DFT results

| crystal | space group | method | avg. distance from Te to its 3 NNs [Å] |
|---|---|---|---|
| Bi$_2$InTe$_4$Cl | C2/m | GGA-PBEsol | 2.989 |